Calculated properties

AlMoO7V (P-1) | DFT-r2SCAN | cell volume (Z = 2): 265.8 Å³
D022 TiAl3 (I4/mmm) | DFT-r2SCAN | cell volume: 125.0 Å³ | number of formula units Z: 2 | volume per atom: 15.62 Å³
wurtzite GaP | SevenNet-0 (machine-learned potential) | cell volume: 83.49 Å³ | number of formula units Z: 2
MnPd3 (I4/mmm) | DFT-r2SCAN | cell volume (8 atoms): 119.6 Å³
Ba2Bi3K3 (I-42m) | r2SCAN+rVV10 | cell volume (Z = 4): 1364 Å³ | volume per atom: 42.64 Å³
ordered Mg0.5Zn0.5Se (R3m) | RPBE+U | cell volume (hexagonal axes, 12 atoms): 309.4 Å³
Co4O5Zn (I-4) | r2SCAN+U | cell volume: 237.4 Å³ | number of formula units Z: 2
Au6Cu3Mg (P4/mmm) | DFT-r2SCAN | cell volume: 312.0 Å³ | number of atoms in the cell: 20